Computed values

Calculations on Y₂TeS₂ (Immm, orthorhombic) with r2SCAN+rVV10 yield a rms displacement at 298 K (S, a) of 0.094 Å, a rms displacement at 298 K (S, b) of 0.080 Å and a rms displacement at 298 K (S, c) of 0.108 Å.

Calculations on Li₂GeAt₄ (C2/m, monoclinic) with r2SCAN shifted to the HSE06 gap + spin-orbit coupling yield a refractive index at long wavelengths of 2.85, an electronic permittivity of 8.15, a refractive index at 589 nm of 3.63, a birefringence at long wavelengths of 0.141, a birefringence at 589 nm of 0.423 and an onset of direct absorption at 1 per μm of 1.59 eV.

Calculations on RbAgPuS₃ (Cmcm, orthorhombic) with r2SCAN+rVV10 yield a volume of 25.5 Å³/atom.

With r²SCAN, we obtain for Ca₃EuTi₄O₁₂ (Pm, monoclinic) a net magnetic moment of 0.00 μB/atom.

With r²SCAN, we obtain for Ca₃Sc₂TaN₆ (C2/m, monoclinic) a quadrupole coupling size (Ta) of 252 MHz and a highest NQR line (Ta) of 53.6 MHz.

With r²SCAN, we obtain for Sc₄ZrAl₂ (R-3m, rhombohedral) a mean field temperature of 105 K, a Curie Weiss temperature of 39 K and a magnon bandwidth of 233 meV.

Calculations on MnCoFe₃Ni₃ (I4mm, tetragonal) with PBEsol yield a density of states within about 0.4 eV of the Fermi level of 1.322 states/eV per atom, a spin polarisation near the Fermi level of -1.58 % and a largest spin moment on one atom of 2.773 μB.

Calculations on AgCrTiS₄ (P2, monoclinic) with r²SCAN yield an elastic constant (C11) of 135 GPa, an elastic constant (C12) of 40.8 GPa, an elastic constant (C13) of 33.5 GPa, an elastic constant (C22) of 127 GPa, an elastic constant (C23) of 36.6 GPa and an elastic constant (C33) of 80.8 GPa.

Calculations on amorphous TaGaGeOx (Ta:Ga:Ge = 68:17:15) with r²SCAN (remark: a learned potential made the glass) yield a static dielectric constant of 14.342.

With HSE06, we obtain for potassium trifluoroargentate(II) (Pnma, orthorhombic) a theoretical least direct gap of 2.09 eV.

With r²SCAN, we obtain for CuAgAu (C2/m, monoclinic) a unscreened plasma energy of free electrons of 7.61 eV, a least unscreened plasma energy over polarisations of 7.11 eV, a plasmonic quality −ε1/ε2 at 633 nm of 2.5, a sunlight absorbed by an opaque piece of 20 %, a daylight through a 10 nm film of 48 % and a width of hyperbolic range of 0.00 eV.

With r²SCAN, we obtain for C15 ZrMo2 (Fd-3m) a highest phonon frequency of 320 cm-1, a mean phonon frequency of 177 cm-1, a Debye temperature of the mean phonon frequency of 340 K, a widest phonon gap of 0 cm-1, a zero point energy of 32.9 meV/atom and an isochoric specific heat at 298 K of 0.248 J/(g K).

With r2SCAN with HSE06's shift, we obtain for amorphous SnTe (atomic ratio Sn:Te = 10:90) (remark: a learned potential made the glass; this method failed a lab check: Tauc gap, between like materials) a theoretical Tauc gap of 0.334 eV.

Calculations on Y₅ScZn₄ (Pmmm, orthorhombic) with r²SCAN yield a log moment slope with log volume of 0.16 and a hydrostatic bulk modulus of 59.4 GPa.

Calculations on Ba8PdPt2In (P2/m) with r²SCAN yield an elastic constant (C46) of 3.3 GPa.

Calculations on Nb₂VFe (P4/mmm, tetragonal) with r2SCAN + spin-orbit coupling yield an orbital moments (spins along c, Nb) of -0.007 μB, an orbital moments (spins along c, Fe) of 0.035 μB, an orbital moments (spins along a, Nb) of -0.008 μB and an orbital moments (spins along a, V) of -0.020 μB.

Calculations on monolayer GeS on Rh(100) with r2SCAN+rVV10 with HSE06 band edges (remark: the sheet didn't stay whole; this method failed a lab check: a barrier's change between two contacts, against spectra) yield an electron barrier of 0.657 eV and a hole barrier of 1.743 eV.

With r²SCAN, we obtain for PrRu2P2 (I4/mmm) an electrons per atom (filled shells, Pr 5d) of 2.2, a band centre from the Fermi level (filled shells, Pr 5d) of -2.99 eV, an electrons per atom (filled shells, Ru 4d) of 7.4, a band centre from the Fermi level (filled shells, Ru 4d) of -3.21 eV, an electrons per atom (filled shells, P 3p) of 3.4 and a band centre from the Fermi level (filled shells, P 3p) of -4.96 eV.

Calculations on La₃SbO₃ (C2/m, monoclinic) with r2SCANh yield a formation energy of -3.13 eV/atom.

Calculations on ordered PtGa₀.₂₅Al₀.₇₅ (R3, rhombohedral) with r²SCAN yield a plasma frequency of 2.97 eV, a rms Fermi velocity of 5.41 ×10⁵ m/s, a resistivity times mean free path of 32.7 ×10⁻¹⁶ Ω m², a lowest plasma frequency of 2.95 eV, a highest plasma frequency of 2.99 eV and a resistivity times mean free path along best axis of 31.7 ×10⁻¹⁶ Ω m².

Calculations on cesium hexafluoroaurate (R-3m, rhombohedral) (biaxially strained by -1% in the (0001) plane) with PET-MAD-S 1.6 (machine-learned potential) yield a lowest optical phonon at the zone centre (negative if imaginary) of -63.06 cm⁻¹.

With r2SCAN+rVV10, we obtain for AuI (P42/ncm) a bulk over shear modulus of 2.27, a longitudinal sound speed of 1.84 km/s, a transverse sound speed of 0.97 km/s, a mean sound speed of 1.08 km/s, a Debye temperature of 102 K and a minimum lattice thermal conductivity of 0.21 W/(m K).

With HSE06 + spin-orbit coupling, we obtain for hole transport in Sr₃TeSe₂ (Immm, orthorhombic) a Seebeck coefficient at 900 K (doping 1e+18 per cm³) of 615 μV/K, a Seebeck coefficient at 900 K (doping 1e+19 per cm³) of 418 μV/K, a Seebeck coefficient at 900 K (doping 1e+20 per cm³) of 235 μV/K and a Seebeck coefficient at 900 K (doping 1e+21 per cm³) of 98 μV/K.

Calculations on MoCu₅ (P4/mmm, tetragonal) with r²SCAN yield a plasma frequency of 6.42 eV, a rms Fermi velocity of 6.52 ×10⁵ m/s, a resistivity times mean free path of 8.74 ×10⁻¹⁶ Ω m², a lowest plasma frequency of 5.19 eV, a highest plasma frequency of 6.95 eV and a resistivity times mean free path along best axis of 7.53 ×10⁻¹⁶ Ω m².